First-principles data

[HSE06] monoclinic hafnia, defect pair of a Zr-on-Hf substitution and a Sr-on-Hf substitution (Zr_Hf–Sr_Hf): binding energy (positive if they attract) (Fermi level at mid-gap) = 0.05 eV, binding energy (positive if they attract) (Fermi level at the conduction band's bottom) = -0.06 eV